DFT results

trigonal Sc₃In₂Ga₃BAl₃N₁₂ in P3, no. 143 | PET-OMat-S (machine-learned potential) | unit cell volume: 292.5 Å³ | number of atoms in the cell: 24 | volume per atom: 12.19 Å³
rhombohedral Sc₂Ru₃Ir in R3̄m, no. 166 | HSE06 | unit cell volume (hexagonal axes): 289.3 Å³ | number of formula units Z: 3
Ag5Zn4 in I4/mmm | PBEsol | unit cell volume (18 atoms): 278.8 Å³
trigonal Mg₂Pd₃Sn in P3̄m1, no. 164 | PBEsol | unit cell volume: 96.98 Å³ | number of formula units Z: 1 | volume per atom: 16.16 Å³
tetragonal TiFe₂Sn in P4/mmm, no. 123 | rVV10 | unit cell volume: 56.21 Å³ | number of atoms in the cell: 4 | volume per atom: 14.05 Å³
cubic GdIn₃ in Pm3̄m, no. 221 | rev-vdW-DF2 | unit cell volume (Z = 1): 99.52 Å³
tetragonal Cu₈Al in I4/mmm, no. 139 | rMS-RPBEl | unit cell volume (Z = 2): 212.7 Å³
rhombohedral Mg₃Te₂I₂ in R3̄m, no. 166 | r2SCAN | unit cell volume (hexagonal axes, Z = 3): 640.9 Å³ | volume per atom: 30.52 Å³
LuSbO4 in P21212 | PBE | unit cell volume: 154.8 Å³ | number of formula units Z: 2
orthorhombic TiTa₂C₂ in Immm, no. 71 | HSE06 | unit cell volume: 126.2 Å³ | number of atoms in the cell: 10
cubic ScRhTe in F4̄3m, no. 216 | HSE06 | unit cell volume: 244.6 Å³ | number of atoms in the cell: 12 | volume per atom: 20.38 Å³
trigonal MgHfN₂ in P3m1, no. 156 | PET-OMAD-S+D3(BJ) (machine-learned potential) | unit cell volume: 48.16 Å³ | number of atoms in the cell: 4